Calculated properties

Task: estimate the HSE06 result for KGd(CO3)F2 (Fddd).
Answer: computed minimum direct band gap 6.86 eV

Q: What does r²SCAN give for Sr$_2$ZnS$_3$ (Pnma, no. 62)?
A: The pressure coefficient of the band gap dE_g/dP is -35.5 meV/GPa, the computed band gap volume deformation potential is 1.86 eV, the computed rate of change of the minimum vertical gap with the natural logarithm of volume is 1.86 eV and the bulk modulus is 52.3 GPa.

Q: What does r²SCAN give for TiPd$_2$Au (Pmmn, no. 59)?
A: The perceptual lightness L* is 79, the redness (a*) is 3, the b* is 0.00 and the chroma (C*$_{ab}$) is 3.

Q: What does r²SCAN give for Sr$_2$CaPd$_4$Sn$_3$ (P$\bar{4}$m2, no. 115)?
A: The imaginary part of the dielectric constant due to interband transitions at 0.5 eV is 65, the imaginary part of the dielectric constant due to interband transitions at 0.75 eV is 46, the imaginary part of the dielectric constant due to interband transitions at 1 eV is 31, the imaginary part of the dielectric constant due to interband transitions at 1.25 eV is 21, the imaginary part of the dielectric constant due to interband transitions at 1.5 eV is 15 and the imaginary part of the dielectric constant due to interband transitions at 2 eV is 8.4.

Q: What does RPA+ on r2SCAN's orbitals give for migration of the Ag interstitial in anatase TiO$_2$ (q=+2, unpaired electrons: 1) (remark: this method missed its lab check)?
A: The migration energy E$_m$ for 3D transport is 1.05 eV.

Task: estimate the r2SCAN+U and PBEsol+U result for lacunar spinel GeV$_4$S$_8$ (remark: signs depend on the cell's orientation).
Answer: piezoelectric tensor component e$_{34}$ 0.04 C m⁻² and piezoelectric tensor component e$_{36}$ -0.16 C m⁻²

Q: What does PBEsol+DMFT give for VPt$_2$Ag (P4/mmm, no. 123)?
A: The long-time d-shell moment in the paramagnet (maximum over sites) is 0.398 μ_B, the maximum equal-time d-shell moment is 1.914 μ_B and the quasiparticle mass renormalization is 1.261.

Task: estimate the r²SCAN result for the (010) surface of Sc2SnSb (Cmcm).
Answer: surface formation energy 0.7 J/m²

Task: estimate the r²SCAN result for BaPbLa$_2$Ga$_2$O$_8$ (P2$_1$, no. 4).
Answer: Debye velocity v$_D$ 2.88 km/s, max. P-wave velocity V$_P$ over all directions 5.21 km/s, min. single-crystal sound speed (all directions) 2.18 km/s, polycrystalline acoustic impedance 32.8 MRayl and minimum lattice thermal conductivity at room temperature (Cahill model) 0.82 W/m·K

Q: What does r²SCAN give for V$_3$C (Pmmn, no. 59)?
A: The mean ε2 over 800–2500 nm (interband only, no Drude term) is 43.

Q: What does HSE06 give for Ge$_3$Ta$_4$O$_{16}$ (I$\bar{4}$3m, no. 217)?
A: The computed minimum direct band gap is 6.07 eV, the density is 6.99 g/cm3 and the formation energy ΔE$_{cp}$ relative to the most competing phases is 41 meV atom⁻¹.

Q: What does PBEsol give for K$_2$CaCdSb$_2$ (P$\bar{4}$m2, no. 115)?
A: The atomic volume is 34 A^3/atom.

Task: estimate the r2SCAN + spin-orbit coupling result for electrons in MgSc$_2$HfN$_4$ (P2/m, no. 10) (remark: The undoped crystal's own electrons and holes change the coefficient by 10 μV/K or more up to 10¹⁸ per cm³ at 300 K, up to 10¹⁹ at 600 K and up to 10²⁰ at 900 K, and the second set's often at heavier doping and lower temperature too. Those values hang on the gap, and on giving electrons and holes the same relaxation time. r2SCAN usually makes a gap too narrow. HSE06 gives these bands a gap of 0.72 eV).
Answer: maximum power factor per unit relaxation time (PF/τ) at room temperature 4.6 ×10¹⁰ W/(m K² s), maximum power factor per unit relaxation time (PF/τ) at 600 K 14 ×10¹⁰ W/(m K² s) and maximum power factor per unit relaxation time (PF/τ) at 900 K 27 ×10¹⁰ W/(m K² s)

Task: estimate the r2SCAN+rVV10 result for Ba2AlSbSe5 (Cmc21).
Answer: Se 4p electron count per atom (filled states) 4.9 and mean energy of the filled selenium 4p states measured from the valence band edge -2.09 eV

Q: What does r²SCAN give for Sr$_2$La$_3$PaN$_6$ (C2/m, no. 12)?
A: The V$_{zz}$(Sr) is 2.93 ×10²¹ V/m², the asymmetry parameter η of the Sr EFG tensor is 0.22, the magnitude of the Sr quadrupole coupling constant is 21.6 MHz, the maximum strontium nuclear quadrupole resonance (NQR) frequency is 3.59 MHz, the V$_{zz}$(Pa) is -26.1 ×10²¹ V/m² and the asymmetry parameter η of the Pa EFG tensor is 0.22.

Q: What does r²SCAN give for Ti$_2$Pt$_9$Au (P4/mmm, no. 123)?
A: The ρλ figure of merit along the worst transport axis is 19.7 ×10⁻¹⁶ Ω m².

Task: estimate the PBEsol result for WRu2Zn (Fm-3m).
Answer: D(E) averaged from about 0.4 eV below to about 0.4 eV above E$_F$ 0.221 states/eV per atom

Q: What does r²SCAN give for Y2C2Te (C2/c)?
A: The Y 4d PDOS at E$_F$ (states/eV/Y atom) is 0.27, the C 2p PDOS at E$_F$ (states/eV/C atom) is 0.17, the Te 5s PDOS at E$_F$ (states/eV/Te atom) is 0.004 and the Te 5p PDOS at E$_F$ (states/eV/Te atom) is 0.076.

Task: estimate the r²SCAN result for Zn$_2$HfO$_4$ (C2/m, no. 12).
Answer: atomic volume 13 A^3/atom

Q: What does PBEsol give for ordered W$_{1.5}$Mo$_{0.5}$Co (Fmm2, no. 42)?
A: The longitudinal wave velocity of the polycrystalline aggregate is 5.773 km/s, the S-wave velocity of the polycrystalline material is 3.114 km/s and the Debye temperature Θ$_D$ from the average sound velocity is 431.9 K.

Task: estimate the HSE06 + spin-orbit coupling result for holes in CaZnAs (C2/m).
Answer: Seebeck coefficient at 600 K and a carrier concentration of 1e+18 cm⁻³ 549 μV/K, Seebeck coefficient at 600 K and a carrier concentration of 1e+19 cm⁻³ 354 μV/K, Seebeck coefficient at 600 K and a carrier concentration of 1e+20 cm⁻³ 170 μV/K and Seebeck coefficient at 600 K and a carrier concentration of 1e+21 cm⁻³ 56 μV/K

Q: What does r²SCAN give for Y$_2$Ir$_4$GaSn$_3$ (P$\bar{4}$m2, no. 115)?
A: The mean atoms-in-molecules (AIM) charge on Y is 1.84 e, the mean atoms-in-molecules (AIM) charge on Ir is -1.39 e, the mean atoms-in-molecules (AIM) charge on Ga is 0.44 e and the mean atoms-in-molecules (AIM) charge on Sn is 0.49 e.

Task: estimate the r2SCAN+rVV10 result for In$_2$GeIBrCl$_2$ (I4mm, no. 107).
Answer: effective mass of holes in the a–b plane 0.14 m_e and hole effective mass along the c axis 1.1 m_e

Q: What does r2SCAN+rVV10 give for MgGaAlTe$_4$ (I$\bar{4}$, no. 82) (T = 600 K)?
A: The Λ$_{median}$ of heat-carrying phonons is 40 nm, the median v$_g$ of heat-carrying phonons is 1.8 km/s and the median relaxation time of heat-carrying phonons is 20 ps.